Simulation summary

TaPd$_5$Zn$_4$ [P4/mmm] / r2SCAN / average DOS within approximately ±0.2 eV of the Fermi level: 0.318 states/eV per atom / Voigt–Reuss–Hill shear modulus: 66.91 GPa / Young's modulus E in the Hill approximation: 177.6 GPa / C$_{11}$: 281.8 GPa / C$_{12}$: 93.82 GPa / C$_{13}$: 146.9 GPa
Sn$_2$O$_3$ [R$\bar{3}$], interstitial hydrogen / r2SCAN+rVV10 with HSE06 band edges / (+/-) CTL above the VBM: 1.87 eV / (+/-) CTL below the CBM: 1.34 eV
SrBi$_2$F$_8$ [C2/m], holes / r2SCAN + SOC / maximum power factor divided by relaxation time at 300 K: 10 ×10¹⁰ W/(m K² s) / maximum power factor divided by relaxation time at 600 K: 19 ×10¹⁰ W/(m K² s) / maximum power factor divided by relaxation time at 900 K: 25 ×10¹⁰ W/(m K² s)
LiMn$_2$N$_3$ [Cmc2$_1$] / r2SCAN / enthalpy of formation: -0.43 eV/atom
Sc$_4$NbCo$_5$ [P4/mmm] / r2SCAN / enthalpy of formation: -0.27 eV/atom
Co2PS3 [P21] / r2SCAN / relative change in magnetic moment per unit volumetric strain, (dM/M)/(dV/V): 1.05 / bulk modulus under hydrostatic loading: 134 GPa
In$_4$Bi$_3$Sb [I4mm] / HSE06 / calculated energy band gap: 0.00 eV
CsFe(HPO$_4$)F$_2$ [C222$_1$] / r2SCAN+U / energy above the hull (EAH): 0.0 meV per atom / ρ: 3.75 g/cc